Computed values

With r2SCAN+rVV10, we obtain for monoclinic Na$_3$ScF$_6$ a magnetic moment of 0.0 μB per atom.
With r2SCAN meta-GGA, we obtain for B1 La1 Pt2 (P6$_2$22) a magnetic moment of 0.0 μB per atom.
With r2SCAN+rVV10, we obtain for Ba1 Bi1 K1 (P$\bar{6}$2m) a magnetic moment of 0.0 μB per atom.
Calculations on Al3 F12 K2 Li1 (R$\bar{3}$m) with r2SCAN meta-GGA yield a magnetic moment of 0.0 μB per atom.
With r2SCAN meta-GGA, we obtain for Ag2 Cl9 Cs3 Pb2 (Cmce) a magnetic moment of 0.0 μB per atom.
Calculations on CuNb2Te4 (P-3m1) with r2SCAN+D4 yield a magnetic moment of 0.0 μB per atom.
Calculations on CaBi (Pm-3m) with r2SCAN meta-GGA yield a magnetic moment of 0.0 μB per atom.
With r2SCAN meta-GGA, we obtain for ZnTe (F-43m) a magnetic moment of 0.0 μB per atom.
Calculations on Fe4 K1 Nb3 O12 (P1) with r2SCAN+U yield a magnetic moment of 0.0 μB per atom.
Calculations on CsBaFe4P4 (P4/mmm) with r2SCAN meta-GGA yield a magnetic moment of 0.0 μB per atom.
Calculations on Lu2 O9 Zr3 (P1) with r2SCAN meta-GGA yield a magnetic moment of 0.0 μB per atom.
Calculations on Be1 Cu1 Ge1 O4 (Pccm) with r2SCAN meta-GGA yield a magnetic moment of 0.0 μB per atom.
With r2SCAN+rVV10, we obtain for S2 Sn1 Zn1 (P3m1) a magnetic moment of 0.0 μB per atom.
Calculations on As1 Mn1 O4 (P$\bar{1}$) with r2SCAN+U yield a magnetic moment of 0.0 μB per atom.
Calculations on K2HfF6 (Fm-3m) with r2SCAN+rVV10 yield a magnetic moment of 0.0 μB per atom.
With r2SCAN+U, we obtain for Li1 Mo1 O7 P2 (P1) (remark: the magnetic order is undecided) a magnetic moment of 0.3 μB per atom.